DFT results

[r2SCAN + spin-orbit coupling] hexagonal Ba3IrC3N3 (space group No. 176), electrons in the conduction band (remark: The undoped crystal's own electrons and holes change the coefficient by 10 μV/K or more up to 10¹⁸ per cm³ at 600 K and up to 10¹⁹ at 900 K, and the second set's often at heavier doping and lower temperature too. Those values hang on the gap, and on giving electrons and holes the same relaxation time. r2SCAN usually makes a gap too narrow. HSE06 gives these bands a gap of 1.15 eV): absolute Seebeck coefficient S(T = 300 K) at doping level N = 1e+18 cm⁻³ = -446 μV K⁻¹, absolute Seebeck coefficient S(T = 300 K) at doping level N = 1e+19 cm⁻³ = -253 μV K⁻¹, absolute Seebeck coefficient S(T = 300 K) at doping level N = 1e+20 cm⁻³ = -96 μV K⁻¹, absolute Seebeck coefficient S(T = 300 K) at doping level N = 1e+21 cm⁻³ = -20 μV K⁻¹
[r2SCAN + spin-orbit coupling] rhombohedral calcium uranate (space group No. 166), p-type transport: absolute Seebeck coefficient S(T = 300 K) at doping level N = 1e+18 cm⁻³ = 788 μV K⁻¹, absolute Seebeck coefficient S(T = 300 K) at doping level N = 1e+19 cm⁻³ = 589 μV K⁻¹, absolute Seebeck coefficient S(T = 300 K) at doping level N = 1e+20 cm⁻³ = 392 μV K⁻¹, absolute Seebeck coefficient S(T = 300 K) at doping level N = 1e+21 cm⁻³ = 201 μV K⁻¹
[r2SCAN + spin-orbit coupling] monoclinic Al2BaP2 (space group No. 14), p-type transport (remark: The undoped crystal's own electrons and holes change the coefficient by 10 μV/K or more up to 10¹⁸ per cm³ at 900 K, and the second set's often at heavier doping and lower temperature too. Those values hang on the gap, and on giving electrons and holes the same relaxation time. r2SCAN usually makes a gap too narrow. HSE06 gives these bands a gap of 1.56 eV): absolute Seebeck coefficient S(T = 300 K) at doping level N = 1e+18 cm⁻³ = 588 μV K⁻¹, absolute Seebeck coefficient S(T = 300 K) at doping level N = 1e+19 cm⁻³ = 390 μV K⁻¹, absolute Seebeck coefficient S(T = 300 K) at doping level N = 1e+20 cm⁻³ = 194 μV K⁻¹, absolute Seebeck coefficient S(T = 300 K) at doping level N = 1e+21 cm⁻³ = 41 μV K⁻¹
[HSE06 + spin-orbit coupling] triclinic Ga4Ba3O9 (space group No. 2), p-type transport (remark: The holes are so heavy that they may hop rather than move in bands, which the calculation assumes): absolute Seebeck coefficient S(T = 300 K) at doping level N = 1e+18 cm⁻³ = 727 μV K⁻¹, absolute Seebeck coefficient S(T = 300 K) at doping level N = 1e+19 cm⁻³ = 528 μV K⁻¹, absolute Seebeck coefficient S(T = 300 K) at doping level N = 1e+20 cm⁻³ = 330 μV K⁻¹, absolute Seebeck coefficient S(T = 300 K) at doping level N = 1e+21 cm⁻³ = 137 μV K⁻¹
[HSE06 + spin-orbit coupling] Mg2ZnO3 (space group Cmc21), holes: absolute Seebeck coefficient S(T = 300 K) at doping level N = 1e+18 cm⁻³ = 636 μV K⁻¹, absolute Seebeck coefficient S(T = 300 K) at doping level N = 1e+19 cm⁻³ = 438 μV K⁻¹, absolute Seebeck coefficient S(T = 300 K) at doping level N = 1e+20 cm⁻³ = 250 μV K⁻¹, absolute Seebeck coefficient S(T = 300 K) at doping level N = 1e+21 cm⁻³ = 119 μV K⁻¹
[r2SCAN + spin-orbit coupling] monoclinic Na3GaH2P2O9 (space group No. 12), p-type transport (remark: The holes are so heavy that they may hop rather than move in bands, which the calculation assumes): absolute Seebeck coefficient S(T = 300 K) at doping level N = 1e+18 cm⁻³ = 738 μV K⁻¹, absolute Seebeck coefficient S(T = 300 K) at doping level N = 1e+19 cm⁻³ = 540 μV K⁻¹, absolute Seebeck coefficient S(T = 300 K) at doping level N = 1e+20 cm⁻³ = 340 μV K⁻¹, absolute Seebeck coefficient S(T = 300 K) at doping level N = 1e+21 cm⁻³ = 128 μV K⁻¹
[r2SCAN + spin-orbit coupling] STAS (TaAl3Sr3Si2O14), electrons in the conduction band (remark: The electrons are so heavy that they may hop rather than move in bands, which the calculation assumes): absolute Seebeck coefficient S(T = 300 K) at doping level N = 1e+18 cm⁻³ = -786 μV K⁻¹, absolute Seebeck coefficient S(T = 300 K) at doping level N = 1e+19 cm⁻³ = -587 μV K⁻¹, absolute Seebeck coefficient S(T = 300 K) at doping level N = 1e+20 cm⁻³ = -388 μV K⁻¹, absolute Seebeck coefficient S(T = 300 K) at doping level N = 1e+21 cm⁻³ = -177 μV K⁻¹
[HSE06 + spin-orbit coupling] monoclinic Ti2CaO5 (space group No. 5), p-type transport (remark: The holes are so heavy that they may hop rather than move in bands, which the calculation assumes): absolute Seebeck coefficient S(T = 300 K) at doping level N = 1e+18 cm⁻³ = 704 μV K⁻¹, absolute Seebeck coefficient S(T = 300 K) at doping level N = 1e+19 cm⁻³ = 506 μV K⁻¹, absolute Seebeck coefficient S(T = 300 K) at doping level N = 1e+20 cm⁻³ = 307 μV K⁻¹, absolute Seebeck coefficient S(T = 300 K) at doping level N = 1e+21 cm⁻³ = 104 μV K⁻¹
[HSE06 + spin-orbit coupling] xenotime YPO4 (space group I41/amd), electrons: absolute Seebeck coefficient S(T = 300 K) at doping level N = 1e+18 cm⁻³ = -677 μV K⁻¹, absolute Seebeck coefficient S(T = 300 K) at doping level N = 1e+19 cm⁻³ = -479 μV K⁻¹, absolute Seebeck coefficient S(T = 300 K) at doping level N = 1e+20 cm⁻³ = -284 μV K⁻¹, absolute Seebeck coefficient S(T = 300 K) at doping level N = 1e+21 cm⁻³ = -111 μV K⁻¹
[HSE06 + spin-orbit coupling] cubic cadmium polonide (space group No. 216), p-type transport: absolute Seebeck coefficient S(T = 300 K) at doping level N = 1e+18 cm⁻³ = -32 μV K⁻¹, absolute Seebeck coefficient S(T = 300 K) at doping level N = 1e+19 cm⁻³ = 149 μV K⁻¹, absolute Seebeck coefficient S(T = 300 K) at doping level N = 1e+20 cm⁻³ = 80 μV K⁻¹
[r2SCAN + spin-orbit coupling] cubic strontium pyrotantalate (space group No. 227), p-type transport: absolute Seebeck coefficient S(T = 300 K) at doping level N = 1e+18 cm⁻³ = 665 μV K⁻¹, absolute Seebeck coefficient S(T = 300 K) at doping level N = 1e+19 cm⁻³ = 467 μV K⁻¹, absolute Seebeck coefficient S(T = 300 K) at doping level N = 1e+20 cm⁻³ = 275 μV K⁻¹, absolute Seebeck coefficient S(T = 300 K) at doping level N = 1e+21 cm⁻³ = 111 μV K⁻¹
[r2SCAN + spin-orbit coupling] orthorhombic PtNa2O3 (space group No. 70), p-type transport: absolute Seebeck coefficient S(T = 300 K) at doping level N = 1e+18 cm⁻³ = 705 μV K⁻¹, absolute Seebeck coefficient S(T = 300 K) at doping level N = 1e+19 cm⁻³ = 507 μV K⁻¹, absolute Seebeck coefficient S(T = 300 K) at doping level N = 1e+20 cm⁻³ = 311 μV K⁻¹, absolute Seebeck coefficient S(T = 300 K) at doping level N = 1e+21 cm⁻³ = 132 μV K⁻¹
[r2SCAN + spin-orbit coupling] monoclinic barium tellurite (space group No. 11), electrons in the conduction band: absolute Seebeck coefficient S(T = 300 K) at doping level N = 1e+18 cm⁻³ = -656 μV K⁻¹, absolute Seebeck coefficient S(T = 300 K) at doping level N = 1e+19 cm⁻³ = -458 μV K⁻¹, absolute Seebeck coefficient S(T = 300 K) at doping level N = 1e+20 cm⁻³ = -260 μV K⁻¹, absolute Seebeck coefficient S(T = 300 K) at doping level N = 1e+21 cm⁻³ = -71 μV K⁻¹
[HSE06 + spin-orbit coupling] monoclinic Sr2Ba3Si2N6 (space group No. 15), electrons in the conduction band: absolute Seebeck coefficient S(T = 300 K) at doping level N = 1e+18 cm⁻³ = -407 μV K⁻¹, absolute Seebeck coefficient S(T = 300 K) at doping level N = 1e+19 cm⁻³ = -216 μV K⁻¹, absolute Seebeck coefficient S(T = 300 K) at doping level N = 1e+20 cm⁻³ = -69 μV K⁻¹
[HSE06 + spin-orbit coupling] monoclinic barium tellurate (space group No. 14), p-type transport: absolute Seebeck coefficient S(T = 300 K) at doping level N = 1e+18 cm⁻³ = 629 μV K⁻¹, absolute Seebeck coefficient S(T = 300 K) at doping level N = 1e+19 cm⁻³ = 432 μV K⁻¹, absolute Seebeck coefficient S(T = 300 K) at doping level N = 1e+20 cm⁻³ = 248 μV K⁻¹, absolute Seebeck coefficient S(T = 300 K) at doping level N = 1e+21 cm⁻³ = 126 μV K⁻¹
[HSE06 + spin-orbit coupling] triclinic GaInZnSe3S (space group No. 1), electrons in the conduction band: absolute Seebeck coefficient S(T = 300 K) at doping level N = 1e+18 cm⁻³ = -281 μV K⁻¹, absolute Seebeck coefficient S(T = 300 K) at doping level N = 1e+19 cm⁻³ = -112 μV K⁻¹, absolute Seebeck coefficient S(T = 300 K) at doping level N = 1e+20 cm⁻³ = -30 μV K⁻¹
[HSE06 + spin-orbit coupling] thiogallate-type cadmium aluminum selenide, electrons in the conduction band: absolute Seebeck coefficient S(T = 300 K) at doping level N = 1e+18 cm⁻³ = -298 μV K⁻¹, absolute Seebeck coefficient S(T = 300 K) at doping level N = 1e+19 cm⁻³ = -124 μV K⁻¹, absolute Seebeck coefficient S(T = 300 K) at doping level N = 1e+20 cm⁻³ = -33 μV K⁻¹
[r2SCAN + spin-orbit coupling] orthorhombic scandium molybdate, electrons in the conduction band: absolute Seebeck coefficient S(T = 300 K) at doping level N = 1e+18 cm⁻³ = -612 μV K⁻¹, absolute Seebeck coefficient S(T = 300 K) at doping level N = 1e+19 cm⁻³ = -414 μV K⁻¹, absolute Seebeck coefficient S(T = 300 K) at doping level N = 1e+20 cm⁻³ = -218 μV K⁻¹, absolute Seebeck coefficient S(T = 300 K) at doping level N = 1e+21 cm⁻³ = -58 μV K⁻¹
[r2SCAN + spin-orbit coupling] cubic InAuHf (space group No. 216), electrons in the conduction band (remark: The undoped crystal's own electrons and holes change the coefficient by 10 μV/K or more up to 10¹⁹ per cm³ at 600 K and up to 10²⁰ at 900 K, and the second set's often at heavier doping and lower temperature too. Those values hang on the gap, and on giving electrons and holes the same relaxation time. HSE06 gives these bands a gap of 0.51 eV): absolute Seebeck coefficient S(T = 300 K) at doping level N = 1e+18 cm⁻³ = -505 μV K⁻¹, absolute Seebeck coefficient S(T = 300 K) at doping level N = 1e+19 cm⁻³ = -309 μV K⁻¹, absolute Seebeck coefficient S(T = 300 K) at doping level N = 1e+20 cm⁻³ = -132 μV K⁻¹, absolute Seebeck coefficient S(T = 300 K) at doping level N = 1e+21 cm⁻³ = -36 μV K⁻¹
[HSE06 + spin-orbit coupling] trigonal Zn4CdTe5 (space group No. 156), electrons in the conduction band: absolute Seebeck coefficient S(T = 300 K) at doping level N = 1e+18 cm⁻³ = -228 μV K⁻¹, absolute Seebeck coefficient S(T = 300 K) at doping level N = 1e+19 cm⁻³ = -75 μV K⁻¹, absolute Seebeck coefficient S(T = 300 K) at doping level N = 1e+20 cm⁻³ = -38 μV K⁻¹
[r2SCAN + spin-orbit coupling] rhombohedral Cr2BaK2O8 (space group No. 166), p-type transport: absolute Seebeck coefficient S(T = 300 K) at doping level N = 1e+18 cm⁻³ = 671 μV K⁻¹, absolute Seebeck coefficient S(T = 300 K) at doping level N = 1e+19 cm⁻³ = 472 μV K⁻¹, absolute Seebeck coefficient S(T = 300 K) at doping level N = 1e+20 cm⁻³ = 276 μV K⁻¹, absolute Seebeck coefficient S(T = 300 K) at doping level N = 1e+21 cm⁻³ = 107 μV K⁻¹
[r2SCAN + spin-orbit coupling] SrCa5O6 (space group C2/m), electrons: absolute Seebeck coefficient S(T = 300 K) at doping level N = 1e+18 cm⁻³ = -528 μV K⁻¹, absolute Seebeck coefficient S(T = 300 K) at doping level N = 1e+19 cm⁻³ = -331 μV K⁻¹, absolute Seebeck coefficient S(T = 300 K) at doping level N = 1e+20 cm⁻³ = -150 μV K⁻¹, absolute Seebeck coefficient S(T = 300 K) at doping level N = 1e+21 cm⁻³ = -41 μV K⁻¹
[HSE06 + spin-orbit coupling] tetragonal InAuBa2O4 (space group No. 123), p-type transport: absolute Seebeck coefficient S(T = 300 K) at doping level N = 1e+18 cm⁻³ = 479 μV K⁻¹
[r2SCAN + spin-orbit coupling] Cs2NaGaF6 (space group R-3m), holes (remark: The holes are so heavy that they may hop rather than move in bands, which the calculation assumes): absolute Seebeck coefficient S(T = 300 K) at doping level N = 1e+18 cm⁻³ = 817 μV K⁻¹, absolute Seebeck coefficient S(T = 300 K) at doping level N = 1e+19 cm⁻³ = 618 μV K⁻¹, absolute Seebeck coefficient S(T = 300 K) at doping level N = 1e+20 cm⁻³ = 420 μV K⁻¹, absolute Seebeck coefficient S(T = 300 K) at doping level N = 1e+21 cm⁻³ = 222 μV K⁻¹